Computed values

formula & space group & theory & absorption cross section per unit volume of a small sphere in water from 400 to 700 nm [μm²/μm³] & absorption cross section per unit volume of a small sphere in water from 700 to 1350 nm [μm²/μm³] \\
\hline
cubic Sn$_{3}$Gd & No. 221 & DFT (r2SCAN) & 12 & 2.7 \\
SrPdGe & P21/c & DFT (r2SCAN) & 24 & 5.9 \\
orthorhombic Sn$_{2}$Rh$_{3}$La & No. 74 & DFT (r2SCAN) & 18 & 4.4 \\
tetragonal Pd$_{2}$YbSi$_{2}$ & No. 139 & DFT (r2SCAN) & 30 & 5.2 \\